Simulation summary

According to r²SCAN + spin-orbit coupling, PdPO5H (P-1) has a spin splitting ΔE_VB of 0.00 meV, a valence-band spin-splitting constant of 0.00 eV Å, a SOC-induced conduction-band spin splitting of 0.00 meV and a spin-splitting coefficient α_CB of 0.00 eV Å.
At the Boltzmann equation in r²SCAN level, half-Heusler SnPdHf (F-43m) shows a proportion of κ_L due to wave-like phonon tunnelling at 300 K (Boltzmann equation, r2SCAN) of 0.43 %, a κ_L anisotropy (max/min) at 300 K from the r²SCAN phonon BTE of 1.00, a minimum over directions of the lattice thermal conductivity κ_l at 300 K from r2SCAN Boltzmann transport of 15.42 W m⁻¹ K⁻¹, a mean phonon Γ/ω at 300 K (r2SCAN BTE) of 0.58 % and an average lattice thermal conductivity at 300 K from the Boltzmann transport equation with r2SCAN of 15.42 W m⁻¹ K⁻¹.
According to PBEsol+DMFT, La2NiGaC (P4/mmm) has a largest persistent d-electron local moment in the paramagnet of 0.094 μB, a max. instantaneous d moment of 1.095 μB and a quasiparticle mass renormalization of 1.096.
At the hybrid DFT (HSE06) level, CaLaIrZn intermetallic (Amm2) (remark: without LO-TO splitting) shows a maximum zone-center phonon frequency (no LO-TO splitting) of 196 cm^-1.
According to r²SCAN+rVV10, monolayer platinum ditelluride stacked on monolayer tungsten diselenide has an E_bind of 15.7 meV Å⁻², a vdW gap width of 3.65 Å and an interface dipole potential step of -0.00941 eV.
At the DFT (r2SCAN) level, TiTa4VW4 (R-3m) shows a crystallographic density D_x of 15.69 g/cm^3, a formation energy with respect to competing phases of 75 meV atom⁻¹, an energy of cohesion of 7.34 eV per atom and a DOS at the Fermi level of 0.93 per eV per atom.
At the r²SCAN + spin-orbit coupling level, holes in Ba2BiSbO6 (C2/m) shows a Seebeck coefficient (1e+18 cm⁻³ doping, 300 K) of 596 uV/K, a Seebeck coefficient (1e+19 cm⁻³ doping, 300 K) of 399 uV/K, a Seebeck coefficient (1e+20 cm⁻³ doping, 300 K) of 213 uV/K and a Seebeck coefficient (1e+21 cm⁻³ doping, 300 K) of 71 uV/K.
At the DFT (r2SCAN) level, chalcopyrite AlCuTe2 (remark: doubtful: the result may have an error that comes from the set-up or the analysis) shows an isotropically averaged linear thermal expansion coefficient (TEC) at 300 K of 6.327 ppm/K. Measurements on it find a linear thermal expansion coefficient of 9.13 10⁻⁶/K (chalcopyrite, powder, 298 K, average over directions, (2a+c)/3, X-ray diffraction).
At the DFT (LDA) level, calcium oxide (CaO) (P63/mmc) shows a bulk modulus B_0 of 103 GPa. Experiment gives CaO (Fm-3m) a bulk modulus of 111 GPa (300 K).
According to r²SCAN with HSE06 band edges, a N atom occupying an O lattice site in Na3SbO3 (I-43m) (remark: further charges may be stable) has a number of unpaired electrons (q = 0) of 1 and a number of unpaired electrons (q = -1) of 0.00.
According to DFT (r2SCAN), iridium-193 Mössbauer spectra of IrZn3 intermetallic (Pmmn) has an Ir Mössbauer isomer shift with respect to iridium metal of -0.36 mm/s.
At the DFT (r2SCAN) level, Ta2Pr2O7Cl2 (C2/m) shows a frequency of the highest phonon mode of 919 cm^-1, a highest long-wavelength LO phonon frequency ω_LO of 902 cm^-1, an average phonon frequency of 314 cm^-1, a Debye temperature θ_D from the average phonon frequency of 603 K, a largest gap in the phonon spectrum of 9 cm^-1 and a vibrational energy at 0 K of 58.4 meV atom⁻¹.
According to r²SCAN+U, BaCoP2O8 (R-3) has a m*_DOS (electrons) of 11 m₀, an effective density of states at the conduction band edge at 300 K of 9.3e+20 cm⁻³, a separation between the lowest conduction band and the next one of the same spin of 0.20 eV, an effective hole mass of 7.1 m₀, a m_dh* of 9.7 m₀ and a N_V (300 K) of 7.5e+20 cm⁻³.
At the DFT (r2SCAN) level, La5Pb3 intermetallic (P63/mcm) shows a magnetic moment at the Pb site of -0.06 μB.
According to r²SCAN+U, ZnGaCrO4 (Imma) (at 300 K) has a κ_lat (a axis) of 27 W m⁻¹ K⁻¹, a b-axis lattice thermal conductivity of 29 W m⁻¹ K⁻¹ and a lattice thermal conductivity κ_l in the c direction of 29 W m⁻¹ K⁻¹.
At the DFT (r2SCAN) level, IrPt2Sn4 (R-3m) shows an average Bader volume of Ir of 22.1 Å³, an average Bader volume of Pt of 23.5 Å³ and an average Bader volume of Sn of 19.5 Å³.
At the r²SCAN+rVV10 level, indium sulfide (In2S) (P31m) shows an average on-site IFC (In) of 43 N/m and an average on-site IFC (S) of 50 N/m.
According to DFT (r2SCAN), BaCa3S4 (Cmmm) (Imma order) has an E_form of -2.39 eV per atom.
According to DFT (r2SCAN), WTaTiMg2N5 (P63mc) has a magnetic moment per atom of 0.00 μ_B/atom.
According to DFT (r2SCAN), Pd5Cu2 (C2/c) has a (ρλ)_max (worst transport axis) of 16.5 ×10⁻¹⁶ Ω m² and a transport spin polarisation of 39 %.
At the r²SCAN+rVV10 level, barium lead phosphide (BaPb2P2) (R-3m) shows an energy above the hull (EAH) of 0.0 meV atom⁻¹, an energy of cohesion of 3.74 eV per atom, a crystallographic density D_x of 6.81 g/cm^3 and an energy of formation including the spin-orbit interaction of -0.588 eV per atom.
At the PBEsol+DMFT at 600 K with a fixed double counting level, CoZnGa intermetallic (P4/nmm) (double counting: fixed, bands: pbesol, kelvin: 600) shows a magnetic-ion contribution to the states at the poorer edge of the DMFT gap (0 if there is no gap or a wide band sets it) of 0.00 %.
According to DFT (PBEsol), Ti2PdAg intermetallic (Fm-3m) has a lowest zone-center optical phonon frequency (negative if imaginary) of 64.22 cm^-1.
At the DFT (PBEsol) level, a neutral N interstitial in Au4In (C2/m) (30-atom cell, In-rich) shows an energy of formation of 2.89 eV.